Computed values

- cubic ordered In₀.₁₂₅Ga₀.₈₇₅Sb (#216), Inᵢ: a hydrogen-like model (on r2SCAN+rVV10's band mass) (remark: a hydrogen-like estimate) DD-RSH-CAM donor transition level below the conduction band minimum 0.00 eV, deepest defect level from the nearest band edge (DD-RSH-CAM) 0.00 eV
- trigonal ordered Mg₀.₂Zn₀.₈Se (#156), Pᵢ: the study of a defect in DD-RSH-CAM (with r2SCAN's lattice and size correction) DD-RSH-CAM donor transition level below the conduction band minimum 1.74 eV, DD-RSH-CAM acceptor transition level of the defect relative to the valence band maximum 2.02 eV, deepest defect level from the nearest band edge (DD-RSH-CAM) 1.47 eV
- triclinic As₁₆S₁₇ (#1), substitutional vanadium on the As site: the study of a defect in DD-RSH-CAM (with r2SCAN+rVV10's lattice and size correction) DD-RSH-CAM donor transition level below the conduction band minimum 2.88 eV, DD-RSH-CAM acceptor transition level of the defect relative to the valence band maximum 2.25 eV, deepest defect level from the nearest band edge (DD-RSH-CAM) 0.90 eV
- tetragonal Li₂Ag₈Be₅Ge₄SiS₂₀ (#82), Ga_Ge: the study of a defect in DD-RSH-CAM (with r2SCAN's lattice and size correction) DD-RSH-CAM donor transition level below the conduction band minimum 3.19 eV, DD-RSH-CAM acceptor transition level of the defect relative to the valence band maximum 0.65 eV, deepest defect level from the nearest band edge (DD-RSH-CAM) 0.65 eV